We ran r2SCAN on ZrNiSb (space group Pnma) and found that its unit cell volume (12 atoms) is 213.6 Å³. When BaCa₂Cu₂Al₂ (space group R3̄m) is calculated with MACE-MPA-0 (machine-learned potential) (remark: doubtful: it relaxed to a cell whose proportions differ from the given one's by over 8%), the unit cell volume (hexagonal axes) is 562.3 Å³, the number of atoms in the cell is 21 and the volume per atom is 26.77 Å³. When La₃PAs₂ (space group Immm) is calculated with PET-OMat-S (machine-learned potential), the unit cell volume is 348.4 Å³ and the number of formula units Z is 2. When BaAuSn (space group Imm2) is calculated with r2SCAN, the unit cell volume is 352.6 Å³ and the number of atoms in the cell is 12. We ran HSE06 on BaHfAs₂O₈ (space group P3̄) and found that its unit cell volume (12 atoms) is 191.9 Å³ and its volume per atom is 16.00 Å³. We ran r2SCAN on Y2Pt2GaSn2 (space group P1) and found that its unit cell volume (Z = 1) is 148.2 Å³. We ran MACE-MPA-0 (machine-learned potential) on 4H-Ag (space group P63/mmc) and found that its unit cell volume (4 atoms) is 72.10 Å³. When GeSi₁₁ (space group P1) is calculated with GFN1-xTB (tight binding), the unit cell volume (12 atoms) is 266.0 Å³ and the volume per atom is 22.17 Å³. We ran PBEsol on MgCd₂Hg₂Te₅ (space group Imm2) and found that its unit cell volume (20 atoms) is 682.6 Å³ and its volume per atom is 34.13 Å³. We ran r2SCAN on YCuAu₄Zn₂ (space group R3̄m) and found that its unit cell volume (hexagonal axes) is 424.8 Å³ and its number of formula units Z is 3. We ran r2SCAN on LaSeO (space group Cmce) and found that its unit cell volume (Z = 8) is 504.2 Å³ and its volume per atom is 21.01 Å³. When Ge₄Te₂SeS (space group Cm) is calculated with rev-vdW-DF2, the unit cell volume (16 atoms) is 396.6 Å³.